r2SCAN+U gives monoclinic BaCrO6W (C2, monoclinic) an electron density of states mass of 10 m_e, an effective density of conduction states at 300 K of 8.1e+20 per cm³, a distance to the next conduction band of its spin of 1.68 eV, a distance to the conduction bottom of the other spin of 1.46 eV, a hole mass of 5.6 m_e and a hole density of states mass of 7.9 m_e. r²SCAN predicts that orthorhombic AlCaIn (Pnma, orthorhombic) has a states at the Fermi level per eV per atom of its element (Ca 3d) of 0.29, a states at the Fermi level per eV per atom of its element (In 5s) of 0.051, a states at the Fermi level per eV per atom of its element (In 5p) of 0.21 and a states at the Fermi level per eV per atom of its element (Al 3p) of 0.20. r2SCAN with HSE06 band edges predicts that the Zr_La defect in monoclinic Ba2LaNbO6 (C2/m, monoclinic) (remark: further charges may be stable) has a zero phonon line (electron capture at charge +2) of 3.54 eV, a relaxation energy (electron capture at charge +2) of 0.44 eV, a mean phonon energy (electron capture at charge +2) of 55 meV and an emission peak if radiative (electron capture at charge +2) of 3.11 eV. r2SCAN with HSE06 band edges gives the v_Ba defect in Ruddlesden–Popper Ba3O7Sn2 (4e site at (0, 0, 0.19), most favorable growth conditions for the defect) (remark: further charges may be stable) a formation energy with Fermi level in mid gap of 2.70 eV. r²SCAN predicts that the Mössbauer signal from 193Ir nuclei in tetragonal IrLaPRhSn (P4/nmm, tetragonal) has an isomer shift against Ir metal (Ir) of -0.82 mm/s. HSE06 gives S on As's site next to Si on Ga's site in zinc-blende GaAs (F-43m) a transition level above valence band (+2/+1) of 1.01 eV, a transition level below conduction band (+2/+1) of 0.34 eV, a transition level above valence band (+1/0) of 1.03 eV and a transition level below conduction band (+1/0) of 0.32 eV. r²SCAN predicts that rhombohedral BeHgS4Zn2 (R3m, rhombohedral) (under uniaxial strain of +1.5% in the [1-100] direction) has a calculated band gap of 1.39 eV. HSE06 predicts that the (Hf_Y + v_O) complex in cubic yttria has a binding energy (positive if they attract) (Fermi level at the host's own trapped hole's level) of -0.45 eV, a binding energy (positive if they attract) (Fermi level at mid-gap) of -0.45 eV, a binding energy (positive if they attract) (Fermi level at the conduction band's bottom) of 0.19 eV and a binding energy (positive if they attract) (between neutral defects) of 0.24 eV. PET-OMAD-S (machine-learned potential) predicts that vanadium at the Ta position in rhombohedral CRhTa2 (R-3m, rhombohedral) (1 out of 14) has a substitution energy of 0.27 eV. r²SCAN predicts that the (10-10) surface of LaMg4Cu (P-62m) (ending in Mg over La) has a work function of 3.18 eV. HSE06+D3 predicts that rhombohedral Br6Cu2Te (R-3, rhombohedral) (ε = +2.4% along [1-100], all other strain components zero) has a mean distance to the nearest neighbour of 2.419 Å, a shortest distance from Te to its first shell of neighbours of 2.723 Å and a longest distance from Te to its first shell of neighbours of 2.733 Å. r²SCAN predicts that hexagonal Ag2PdPt (P63/mmc, hexagonal) has an energy of formation of -0.07 eV per atom. rVV10 gives monoclinic I2O2Pb2Sr (C2/m, monoclinic) (under biaxial strain of +3% in the (001) plane) (remark: without LO-TO splitting) a top optical phonon of 378 cm⁻¹. r²SCAN gives rhombohedral B6BrK3O10 (R3m, rhombohedral) a mean electron mass of 0.52 electron masses. r2SCAN+rVV10 gives C11H11BrO2S (Cc) a mean Bader charge (C) of 0.04 e, a mean Bader charge (H) of 0.07 e, a mean Bader charge (O) of -1.25 e, a mean Bader charge (S) of 1.38 e and a mean Bader charge (Br) of -0.10 e. r2SCAN+D3(BJ) gives a 2D sheet of orthorhombic digallium pentatelluride (Cmc21, orthorhombic) (N = 2 layers) a cleavage energy of 0.31 J/m².